Computed values

Calculations on BeMgSi₂C₃ (#194) with r²SCAN yield a magnetic moment of 0.00 μB per formula unit.
With HSEsol, we obtain for strontium calcium lead bromide (SrCa₅Pb₂Br₁₆) (#8) a total spin moment per formula unit of 0.00 μB.
With r²SCAN+rVV10, we obtain for Ga₂GeTe₄ (#227) a total spin moment per formula unit of 0.00 μB.
With LDA, we obtain for PdFe intermetallic (#221) (remark: not the ground state) a magnetic moment of 3.30 μB per formula unit.
Calculations on lithium manganese nickel oxide (Li₄Mn₃NiO₈) (#166) with PBEsol (remark: not the ground state; doubtful) yield a magnetic moment of 9.00 μB/formula unit.
Calculations on Zr₂TcIn intermetallic (#123) with r²SCAN+rVV10 yield a total spin moment per formula unit of 0.00 μB.
Calculations on nickel manganese germanide (Ni₂MnGe) (#123) with r²SCAN yield a total magnetic moment per formula unit of 0.00 μB.
Calculations on AlCdSiAs₃ (#8) with r²SCAN+rVV10 yield a M_tot per f.u. of 0.00 μ_B.
With HSEsol, we obtain for PuSb (Fm-3m) (remark: doubtful: the cells may be in different spin or electronic states, so their differences needn't come from the stated change; other calculations of this phase find no net moment) a total magnetic moment of 5.07 μB per formula unit.
With r²SCAN, we obtain for Ru₂SrGe₂B (#123) a total magnetic moment of 0.00 μB/formula unit.
Calculations on spinel AlFeNiO₄ (#74) with r²SCAN yield a total magnetic moment per formula unit of 3.00 μB.
Calculations on HfP₂O₇ (#14) with r²SCAN yield a net magnetic moment of 0.00 μB per formula unit.
Calculations on HfZr2VN4 (Cmmm) with HSE06 (remark: another spin order may be lower) yield a total magnetic moment per formula unit of 1.84 μB.
With r²SCAN, we obtain for barium aluminum fluoride (BaAlF₅) (#4) a net moment per formula unit of 0.00 μB.
Calculations on manganese tantalum oxide (MnTaO₄) (#13) with PBE yield a net moment per formula unit of 0.00 μB.
Calculations on K2NiF4-type NiLa₂O₄ with SCAN (remark: other calculations of this phase find no net moment) yield a magnetic moment of 1.15 μB per formula unit.
With r²SCAN, we obtain for tantalum tungsten boride (TaWB₂) (#119) a total magnetic moment of 0.00 μB/formula unit.
Calculations on Al₂CuO₄ spinel with PBEsol yield a total magnetic moment of 1.00 μB/formula unit.
Calculations on HgAl4 (Cmcm) with r²SCAN yield a total spin moment per formula unit of 0.00 μB.
Calculations on Tl3BiNp2O9 (P-3m1) with r²SCAN yield a magnetic moment per formula unit of 0.00 μB.
Calculations on Zr₂Rh₃Ni₃ intermetallic (#47) with PBEsol yield a total magnetic moment of 0.95 μB per formula unit.
Calculations on CrRuFeGa (F-43m) with PBEsol (remark: another spin order may be lower) yield a net moment per formula unit of 1.05 μB.
With r²SCAN+rVV10, we obtain for Bi2IrO6 (Pbca) (remark: the magnetic order is undecided) a total spin moment per formula unit of 1.2 μB.
Calculations on MnGe (P6/mmm) with optB86b-vdW yield a magnetic moment of 1.91 μB/formula unit.